{"formula": "As2GaIn6P5", "sg": "#107", "xc": "r²SCAN", "unit cell volume [Å³]": 592.7, "number of atoms in the cell": 28}
{"formula": "NiPZr", "sg": "#194", "xc": "HSE", "cell volume V [Å³]": 87.33, "number of atoms in the cell": 6}
{"formula": "Ca3CuN2O", "sg": "P4/mmm", "xc": "SevenNet-l3i5 (machine-learned potential)", "volume of the conventional unit cell (7 atoms) [Å³]": 107.7, "volume per atom [Å³]": 15.39}
{"formula": "DyNiBi", "sg": "F-43m", "xc": "r²SCAN", "unit cell volume (Z = 4) [Å³]": 265.6, "volume per atom [Å³]": 22.13}
{"formula": "AlInSe3SrTe", "sg": "#39", "xc": "PET-MAD-S 1.6 (machine-learned potential)", "unit-cell volume (Z = 4) [Å³]": 857.4}
{"formula": "MgMn2Ni3Sb3", "sg": "#44", "xc": "r²SCAN", "cell volume V (18 atoms) [Å³]": 314.1, "volume per atom [Å³]": 17.45}
{"formula": "Rb2DyHoTe4", "sg": "P2/m", "xc": "r²SCAN+rVV10", "unit cell volume [Å³]": 291.4, "number of atoms in the cell": 8}
{"formula": "Bi2SnZn", "sg": "#122", "xc": "r²SCAN+rVV10", "unit-cell volume [Å³]": 545.1, "number of atoms in the cell": 16, "volume per atom [Å³]": 34.07}
{"formula": "Sr2Rh", "sg": "Fm-3m", "xc": "PET-OMat-S (machine-learned potential)", "volume of the unit cell (12 atoms) [Å³]": 395.8, "volume per atom [Å³]": 32.98}
{"formula": "HgPb3S2Se2", "sg": "#160", "xc": "GGA-PBEsol", "volume of the conventional unit cell (hexagonal axes) [Å³]": 790.5, "number of atoms in the cell": 24}
{"formula": "Ti4VGe3", "sg": "I4/mcm", "xc": "SevenNet-0 (machine-learned potential)", "conventional cell volume [Å³]": 499.9, "number of atoms in the cell": 32}
{"formula": "CeO3Sr", "sg": "#156", "xc": "PBE+D3", "conventional cell volume [Å³]": 77.03, "number of formula units Z": 1}
{"formula": "LaNiSi2", "sg": "Cmcm", "xc": "r²SCAN", "cell volume V [Å³]": 287.8, "number of atoms in the cell": 16}
{"formula": "AsBi2PRb4Sr4", "sg": "#107", "xc": "HSEsol", "unit cell volume (24 atoms) [Å³]": 1001, "volume per atom [Å³]": 41.71}
{"formula": "Al3Ru2", "sg": "#139", "xc": "r²SCAN+rVV10", "unit cell volume (Z = 2) [Å³]": 134.4, "volume per atom [Å³]": 13.44}
{"formula": "CuO6Si2Sr", "sg": "#2", "xc": "r²SCAN", "unit cell volume (20 atoms) [Å³]": 269.6}
{"formula": "Mg5Zn", "sg": "#38", "xc": "r²SCAN", "cell volume V [Å³]": 249.6, "number of formula units Z": 2}
{"formula": "CuMgPt6", "sg": "#225", "xc": "rSCAN", "unit cell volume (Z = 4) [Å³]": 474.7}
{"formula": "Ga3MnSr", "sg": "#221", "xc": "GGA-PBEsol", "volume of the unit cell [Å³]": 99.95, "number of formula units Z": 1, "volume per atom [Å³]": 19.99}
{"formula": "AuInY2", "sg": "#123", "xc": "PET-OMAD-S (machine-learned potential)", "unit-cell volume [Å³]": 95.82, "number of formula units Z": 1}
{"formula": "antifluorite Mg2Pb", "xc": "GGA-PBE", "unit-cell volume [Å³]": 331.6, "number of atoms in the cell": 12}
{"formula": "Pt4Ta", "sg": "#87", "xc": "r²SCAN", "volume of the conventional unit cell (Z = 2) [Å³]": 155.8}
{"formula": "BaO6PbTi2", "sg": "#123", "xc": "PET-OMat-S (machine-learned potential)", "unit cell volume [Å³]": 128.2, "number of formula units Z": 1, "volume per atom [Å³]": 12.82}
{"formula": "Pd4Se", "sg": "#114", "xc": "GGA-PBEsol", "unit-cell volume (Z = 2) [Å³]": 153.9}